[r²SCAN+rVV10] Y2Ag3ScTe6 (space group C2/m, No. 12): Ag–Te nearest-neighbor distance = 2.86 Å, Sc–Te nearest-neighbor distance = 2.94 Å, Y–Te nearest-neighbor distance = 3.07 Å
[r²SCAN+rVV10] Cs3Cu2I5 (space group Pnma, No. 62): mean net atomic charge of Cs from Bader analysis = 0.82 e, mean net atomic charge of Cu from Bader analysis = 0.32 e, mean net atomic charge of I from Bader analysis = -0.62 e